{"formula": "CdGaS2Cl", "sg": "P2/m", "xc": "optB88-vdW", "cell volume (Z = 1) [Å³]": 118.0}
{"formula": "C10H18N2O5", "sg": "P21", "xc": "r2SCAN+rVV10", "cell volume [Å³]": 562.1, "number of atoms in the cell": 70}